tetragonal Ag<sub>2</sub>GaAlS<sub>4</sub> (I-4, tetragonal) by DFT (PBEsol) → lowest optical phonon frequency at Γ (imaginary shown as negative) 34.55 cm-1, average high-frequency dielectric constant 6.721, linear CTE α<sub>avg</sub> (300 K) 4.897 ppm/°C, average Grüneisen parameter at room temperature 0.606, C<sub>p</sub> at room temperature 179.12 J/(mol K), entropy S at T = 298.15 K 258.72 J/(mol K)
rhombohedral Ba<sub>2</sub>CuO<sub>2</sub>F (R-3m, rhombohedral) by r2SCAN meta-GGA → lowest optical phonon frequency at Γ (imaginary shown as negative) 48.85 cm-1, linear CTE α<sub>avg</sub> (300 K) 15.46 ppm/°C, average Grüneisen parameter at room temperature 1.218, C<sub>p</sub> at room temperature 135.42 J/(mol K), entropy S at T = 298.15 K 202.20 J/(mol K)
orthorhombic WMoRu<sub>2</sub> (Pmmm, orthorhombic) by DFT (PBEsol) → lowest optical phonon frequency at Γ (imaginary shown as negative) 95.81 cm-1, linear CTE α<sub>avg</sub> (300 K) 7.197 ppm/°C, average Grüneisen parameter at room temperature 2.446, C<sub>p</sub> at room temperature 99.36 J/(mol K), entropy S at T = 298.15 K 139.92 J/(mol K)
full-Heusler ZrRu<sub>2</sub>Sn by r2SCAN meta-GGA → lowest optical phonon frequency at Γ (imaginary shown as negative) 186.7 cm-1, linear CTE α<sub>avg</sub> (300 K) 6.777 ppm/°C, average Grüneisen parameter at room temperature 1.823, C<sub>p</sub> at room temperature 94.88 J/(mol K), entropy S at T = 298.15 K 122.40 J/(mol K)
BeCu2SiS4 (I-42m) by PET-OMAD-S (machine-learned potential) → lowest optical phonon frequency at Γ (imaginary shown as negative) 114.2 cm-1, linear CTE α<sub>avg</sub> (300 K) 6.527 ppm/°C, average Grüneisen parameter at room temperature 0.852, C<sub>p</sub> at room temperature 168.24 J/(mol K), entropy S at T = 298.15 K 193.20 J/(mol K)
triclinic AlPSSe<sub>3</sub> (P1, triclinic) by r2SCAN meta-GGA → lowest optical phonon frequency at Γ (imaginary shown as negative) 63.98 cm-1, linear CTE α<sub>avg</sub> (300 K) 11.54 ppm/°C, average Grüneisen parameter at room temperature 0.548, C<sub>p</sub> at room temperature 132.54 J/(mol K), entropy S at T = 298.15 K 185.94 J/(mol K)
wurtzite ZnSe, at 1 GPa by PET-OMAD-S (machine-learned potential) → lowest optical phonon frequency at Γ (imaginary shown as negative) 51.99 cm-1, linear CTE α<sub>avg</sub> (300 K) 4.840 ppm/°C, linear thermal expansivity normal to the c-axis at room temperature 4.076 ppm/°C, linear thermal expansivity along c at room temperature 6.366 ppm/°C, average Grüneisen parameter at room temperature 0.557, C<sub>p</sub> at room temperature 47.34 J/(mol K); vs experiment: ZnSe (F-43m) at ambient pressure: linear thermal expansion coefficient 7 10⁻⁶/K (298 K, approximate value), linear thermal expansion coefficient 7.1 10⁻⁶/K (273 K); ZnSe (zincblende, F-43m) at ambient pressure: Grüneisen parameter 0 (low-temperature limit, from thermal expansion); ZnSe (α, zinc blende, F-43m) at ambient pressure: heat capacity 47.74 J/(mol K) (298.15 K)
orthorhombic AgPdO<sub>2</sub> (Pmmm, orthorhombic) by DFT (PBEsol) → lowest optical phonon frequency at Γ (imaginary shown as negative) 116.0 cm-1, linear CTE α<sub>avg</sub> (300 K) 5.821 ppm/°C, average Grüneisen parameter at room temperature 0.921, C<sub>p</sub> at room temperature 82.52 J/(mol K), entropy S at T = 298.15 K 96.92 J/(mol K)
orthorhombic Al<sub>3</sub>P<sub>2</sub>As (Pmn2<sub>1</sub>, orthorhombic) by r2SCAN meta-GGA → lowest optical phonon frequency at Γ (imaginary shown as negative) 85.16 cm-1, linear CTE α<sub>avg</sub> (300 K) 3.459 ppm/°C, average Grüneisen parameter at room temperature 0.545, C<sub>p</sub> at room temperature 125.94 J/(mol K), entropy S at T = 298.15 K 135.42 J/(mol K)
orthorhombic Ga<sub>2</sub>Al<sub>3</sub>As<sub>5</sub> (Imm2, orthorhombic) by DFT (PBEsol) → lowest optical phonon frequency at Γ (imaginary shown as negative) 67.47 cm-1, linear CTE α<sub>avg</sub> (300 K) 4.229 ppm/°C, average Grüneisen parameter at room temperature 0.551, C<sub>p</sub> at room temperature 225.8 J/(mol K), entropy S at T = 298.15 K 302.0 J/(mol K)
CdBe2S3 (I-4m2) by PET-OMAD-S (machine-learned potential) → lowest optical phonon frequency at Γ (imaginary shown as negative) 85.62 cm-1, linear CTE α<sub>avg</sub> (300 K) 6.424 ppm/°C, average Grüneisen parameter at room temperature 0.781, C<sub>p</sub> at room temperature 121.56 J/(mol K), entropy S at T = 298.15 K 134.04 J/(mol K)
orthorhombic GeSi<sub>7</sub> (Cmm2, orthorhombic) by DFT (PBEsol) → lowest optical phonon frequency at Γ (imaginary shown as negative) 99.41 cm-1, linear CTE α<sub>avg</sub> (300 K) 2.137 ppm/°C, average Grüneisen parameter at room temperature 0.334, C<sub>p</sub> at room temperature 164.32 J/(mol K), entropy S at T = 298.15 K 175.20 J/(mol K)
orthorhombic MgCd<sub>3</sub>Se<sub>2</sub>Te<sub>2</sub> (Cmm2, orthorhombic) by PET-OMAD-S (machine-learned potential) → lowest optical phonon frequency at Γ (imaginary shown as negative) 33.50 cm-1, linear CTE α<sub>avg</sub> (300 K) 3.888 ppm/°C, average Grüneisen parameter at room temperature 0.390, C<sub>p</sub> at room temperature 192.32 J/(mol K), entropy S at T = 298.15 K 350.32 J/(mol K)
monoclinic TiSi<sub>3</sub>O<sub>8</sub> (P2/m, monoclinic) by DFT (PBEsol) → lowest optical phonon frequency at Γ (imaginary shown as negative) 97.24 cm-1, linear CTE α<sub>avg</sub> (300 K) 5.376 ppm/°C, average Grüneisen parameter at room temperature 1.432, C<sub>p</sub> at room temperature 187.0 J/(mol K), entropy S at T = 298.15 K 130.2 J/(mol K)
tetragonal CdZn<sub>2</sub>S<sub>3</sub> (I-4m2, tetragonal) by PET-OMAD-S (machine-learned potential) → lowest optical phonon frequency at Γ (imaginary shown as negative) 61.50 cm-1, linear CTE α<sub>avg</sub> (300 K) 5.809 ppm/°C, average Grüneisen parameter at room temperature 0.673, C<sub>p</sub> at room temperature 137.04 J/(mol K), entropy S at T = 298.15 K 190.50 J/(mol K)
monoclinic ScWN<sub>3</sub> (P2<sub>1</sub>/m, monoclinic) by r2SCAN meta-GGA → lowest optical phonon frequency at Γ (imaginary shown as negative) 80.31 cm-1, linear CTE α<sub>avg</sub> (300 K) 5.979 ppm/°C, average Grüneisen parameter at room temperature 0.724, C<sub>p</sub> at room temperature 89.25 J/(mol K), entropy S at T = 298.15 K 88.70 J/(mol K)